Calculated properties

Task: estimate the r2SCAN result for TiNb3Ga2C2 (space group P3m1).
Answer: plasma energy 3.5 eV, root mean square Fermi speed 0.43 ×10⁶ m/s, states of both spins at Fermi level 0.36 per eV per atom, electron phonon coupling lambda 0.34, transport electron phonon coupling 0.37 and phonon energy below which half of the transport coupling lies 23 meV

Task: estimate the r2SCAN result for copper(I) sulfide (space group P2₁, monoclinic).
Answer: sunlight absorbed by an opaque piece 67 %, daylight through a 10 nm film 49 %, width of hyperbolic range 0.00 eV and mean interband ε2 from 800 to 2500 nm 5.6